Computed values

## Ti4Fe3Hg2 (space group I4/mmm)
DFT (r2SCAN) results
cell volume V (Z = 2): 280.3 Å³

## B2 ZrCo
DFT-PBE results
unit cell volume: 32.62 Å³
number of atoms in the cell: 2